According to r2SCAN meta-GGA, BiAuO2 (space group C2/m) has a bandgap pressure coefficient α_P of -29.2 meV/GPa, a calculated volumetric deformation potential of the energy gap of 1.62 eV, a calculated dE_g^dir/d ln V of 1.76 eV and a hydrostatic bulk modulus of 55.6 GPa.

At the r2SCAN+rVV10 level, C12H8CaN2O6 (space group P21/c) shows a bandgap pressure coefficient α_P of -36.7 meV/GPa, a calculated volumetric deformation potential of the energy gap of 0.82 eV, a calculated dE_g^dir/d ln V of 0.82 eV and a hydrostatic bulk modulus of 22.4 GPa.

According to r2SCAN+rVV10, Sb3AsS6 (space group P21/m) has a bandgap pressure coefficient α_P of 81.7 meV/GPa, a calculated volumetric deformation potential of the energy gap of -1.87 eV, a calculated dE_g^dir/d ln V of -1.34 eV and a hydrostatic bulk modulus of 22.9 GPa.

At the r2SCAN meta-GGA level, Sr2PdHfO6 (space group P21/c) shows a bandgap pressure coefficient α_P of 23.3 meV/GPa, a calculated volumetric deformation potential of the energy gap of -4.03 eV, a calculated dE_g^dir/d ln V of -3.99 eV and a hydrostatic bulk modulus of 173 GPa.

According to r2SCAN meta-GGA, KNa3WO5 (space group C2/m) has a bandgap pressure coefficient α_P of 4.2 meV/GPa, a calculated volumetric deformation potential of the energy gap of -0.23 eV, a calculated dE_g^dir/d ln V of -0.37 eV and a hydrostatic bulk modulus of 54.8 GPa.

According to r2SCAN meta-GGA, CsVO3 (space group Pbcm) has a bandgap pressure coefficient α_P of 10.4 meV/GPa, a calculated volumetric deformation potential of the energy gap of -0.23 eV, a calculated dE_g^dir/d ln V of -0.06 eV and a hydrostatic bulk modulus of 22.1 GPa. In experiments on CsVO3 (Pbcm), the bulk modulus is 62.9 GPa (single crystal, linear P-V fit, diamond-anvil single-crystal XRD).

At the r2SCAN meta-GGA level, Sr3Ga2P4 (space group C2/c) shows a bandgap pressure coefficient α_P of -13.0 meV/GPa, a calculated volumetric deformation potential of the energy gap of 0.69 eV, a calculated dE_g^dir/d ln V of 0.84 eV and a hydrostatic bulk modulus of 53.4 GPa.

At the r2SCAN+rVV10 level, ordered Ba0.5Sr2.5As2 (space group C2/m) shows a bandgap pressure coefficient α_P of -124 meV/GPa, a calculated volumetric deformation potential of the energy gap of 3.92 eV, a calculated dE_g^dir/d ln V of -0.32 eV and a hydrostatic bulk modulus of 31.7 GPa.

At the r2SCAN meta-GGA level, Y6RuO12 (space group R-3) shows a bandgap pressure coefficient α_P of -5.4 meV/GPa, a calculated volumetric deformation potential of the energy gap of 0.82 eV, a calculated dE_g^dir/d ln V of 0.71 eV, a slope of ln(magnetic moment) vs. ln(volume) of -0.02 and a hydrostatic bulk modulus of 153 GPa.

At the r2SCAN+U level, AlVWO6 (space group P-31c) shows a bandgap pressure coefficient α_P of -14.7 meV/GPa, a calculated volumetric deformation potential of the energy gap of 2.94 eV, a calculated dE_g^dir/d ln V of 2.47 eV, a slope of ln(magnetic moment) vs. ln(volume) of 0.25 and a hydrostatic bulk modulus of 200 GPa.

At the r2SCAN meta-GGA level, Ba3InRhO6 (space group R-3c) shows a bandgap pressure coefficient α_P of 41.7 meV/GPa, a calculated volumetric deformation potential of the energy gap of -4.65 eV, a calculated dE_g^dir/d ln V of -4.98 eV and a hydrostatic bulk modulus of 111 GPa.

At the r2SCAN+rVV10 level, Ca3Al2Sb4 (space group Pnnm) shows a bandgap pressure coefficient α_P of -70.0 meV/GPa, a calculated volumetric deformation potential of the energy gap of 2.96 eV, a calculated dE_g^dir/d ln V of 2.96 eV and a hydrostatic bulk modulus of 42.3 GPa.